DFT results

Within r2SCAN meta-GGA, TaNb2MoCo2 intermetallic (space group Fmm2) is found to have a CIELAB lightness L* of 83, a CIELAB red-green coordinate a* of 1, a b* value of 3 and a C* (CIELAB color) of 3. Within r2SCAN meta-GGA, CaAg4Ga2 intermetallic (space group R-3m) is found to have a CIELAB lightness L* of 92, a CIELAB red-green coordinate a* of -2, a b* value of 10 and a C* (CIELAB color) of 10. Within r2SCAN meta-GGA, CaSc5Au6 intermetallic (space group Immm) is found to have a CIELAB lightness L* of 67, a CIELAB red-green coordinate a* of 13, a b* value of 10 and a C* (CIELAB color) of 16. Within r2SCAN meta-GGA, Hf4BN2 (space group Cmcm) is found to have a CIELAB lightness L* of 75, a CIELAB red-green coordinate a* of 3, a b* value of 8 and a C* (CIELAB color) of 8. Within r2SCAN+rVV10, Sn6Se5S (space group C2/m) is found to have a CIELAB lightness L* of 83, a CIELAB red-green coordinate a* of 0.00, a b* value of -4 and a C* (CIELAB color) of 4. yttrium nickel silicide (YNiSi2) (space group R-3m) was studied in r2SCAN meta-GGA, where its CIELAB lightness L* equals 74, its CIELAB red-green coordinate a* equals -1, its b* value equals 0.00 and its C* (CIELAB color) equals 1. silver copper scandium selenide (AgCuScSe3) (space group Cmcm) was studied in r2SCAN+rVV10, where its CIELAB lightness L* equals 60, its CIELAB red-green coordinate a* equals -2, its b* value equals -10 and its C* (CIELAB color) equals 10. Within r2SCAN meta-GGA, Ti4Fe3Co2 intermetallic (space group P-3m1) is found to have a CIELAB lightness L* of 77, a CIELAB red-green coordinate a* of 0.00, a b* value of -1 and a C* (CIELAB color) of 1. chromium manganese ruthenium antimonide (CrMnRuSb) (space group F-43m) was studied in r2SCAN meta-GGA, where its CIELAB lightness L* equals 75, its CIELAB red-green coordinate a* equals -1, its b* value equals 2 and its C* (CIELAB color) equals 3. Within r2SCAN meta-GGA, BaPtAl9 (space group P63/mmc) is found to have a CIELAB lightness L* of 85, a CIELAB red-green coordinate a* of 1, a b* value of -1 and a C* (CIELAB color) of 1. Within r2SCAN+rVV10, rock-salt neptunium monotelluride is found to have a CIELAB lightness L* of 65, a CIELAB red-green coordinate a* of 0.00, a b* value of 13 and a C* (CIELAB color) of 13. Ba2Pt4Zn3In intermetallic (space group P-4m2) was studied in r2SCAN meta-GGA, where its CIELAB lightness L* equals 80, its CIELAB red-green coordinate a* equals 2, its b* value equals 13 and its C* (CIELAB color) equals 14.